DFT results

PBEsol+DMFT predicts that tetragonal AgNi₂S₄V (space group P4̄2m) has an electronic heat capacity coefficient γ of 67.048 mJ/(mol K²).
r2SCAN+rVV10 predicts that monoclinic I₂O₅ (iodine(V) oxide) (space group P2₁/c) has a vibrational entropy (50 K) of 19.6 J/(mol K), a vibrational entropy (100 K) of 53.9 J/(mol K), a vibrational entropy (200 K) of 116.2 J/(mol K), a vibrational entropy (298 K) of 165.9 J/(mol K), a vibrational entropy (600 K) of 270.9 J/(mol K) and a vibrational entropy (1000 K) of 356.3 J/(mol K).